Simulation summary

Formula; Space group; Theory; Result
LuMn2SiC; Cmcm; r2SCAN; volume of the conventional unit cell (20 atoms) 269.2 Å³
monoclinic Ag2 Ge1 Hg1 Se3 Te1; No. 8; r2SCAN; "volume of the conventional unit cell 445.6 Å³; number of atoms in the cell 16"
trigonal Cr1 Hf1 N2; No. 164; MACE-MPA-0 (machine-learned potential); volume of the conventional unit cell (Z = 1) 42.71 Å³
cubic Fe3 Ru1; No. 221; PET-OMat-S (machine-learned potential); "volume of the conventional unit cell (4 atoms) 45.49 Å³; volume per atom 11.37 Å³"
cubic Cu4 Ge4 La3; No. 217; SevenNet-l3i5 (machine-learned potential); "volume of the conventional unit cell (Z = 2) 439.4 Å³; volume per atom 19.97 Å³"
Mn2Rh3Ge; P-3m1; rVV10; volume of the conventional unit cell (Z = 1) 85.70 Å³
orthorhombic C1 Ge5; No. 44; HSE06; volume of the conventional unit cell (Z = 2) 224.0 Å³
rocksalt magnesium sulfide; -; r2SCAN; "volume of the conventional unit cell 140.0 Å³; number of formula units Z 4"
orthorhombic C4 Nb1 Ti3; No. 65; r2SCAN; "volume of the conventional unit cell 167.4 Å³; number of formula units Z 2"
hexagonal ditantalum nitride; No. 162; HSE06; volume of the conventional unit cell (Z = 3) 118.7 Å³
triclinic Hf3 O8 Zr1; No. 1; MACE-MPA-0 (machine-learned potential); "volume of the conventional unit cell 136.8 Å³; number of formula units Z 1; volume per atom 11.40 Å³"
orthorhombic Al2 Cu2 Y1; No. 69; PBEsol; "volume of the conventional unit cell (20 atoms) 341.8 Å³; volume per atom 17.09 Å³"